When a vacancy of Zr next to interstitial H in monoclinic ZrO2 in P21/c is calculated with PBE0 (remark: the host may rearrange around v_Zr–H_i(+1); the host may rearrange around v_Zr(0); v_Zr can rearrange into a lower defect), the complex binding energy (> 0 is attractive) for V<sub>Zr</sub><sup>×</sup> + H<sub>i</sub><sup>•</sup> -> (V<sub>Zr</sub>–H<sub>i</sub>)<sup>•</sup> is 1.07 eV.
We ran DFT (r2SCAN) on WGa<sub>4</sub> in Im-3m, no. 229 and found that its L* is 73, its CIELAB a* (+ red, − green) is -3, its CIELAB b* is -5 and its chroma in the CIE L*a*b* colour space is 6.
When AlHTe in C2, no. 5 is calculated with r2SCAN+rVV10, the net spin moment is 0.00 μ_B/atom.
When cubic ZnS(110)/ScNiSb(110) is calculated with r2SCAN+rVV10, the interfacial work of separation is 1.12 J/m^2, the minimum interfacial distance is 2.30 Å and the dipole potential step across the interface is 0.556 eV.
When carbon tetrafluoride phase II (pressure: 1 GPa) is calculated with rVV10, the electron effective mass m* is 0.66 m₀.
We ran DFT (r2SCAN) on YCuZn in C2/m, no. 12 and found that its C<sub>11</sub> is 115 GPa, its C<sub>12</sub> is 61.4 GPa, its C<sub>13</sub> is 59.8 GPa, its C<sub>22</sub> is 149 GPa, its C<sub>23</sub> is 59.9 GPa and its C<sub>33</sub> is 122 GPa.
We ran DFT (r2SCAN) on Mg<sub>15</sub>Hf<sub>48</sub>SnN<sub>16</sub> in Fmm2, no. 42 and found that its shear modulus of elasticity is 79 GPa and its modulus of elasticity in tension is 195 GPa.
We ran r2SCAN+rVV10 on NaCaCu<sub>2</sub>Sb<sub>2</sub> in P4mm, no. 99 and found that its net spin moment is 0.00 μ_B/atom.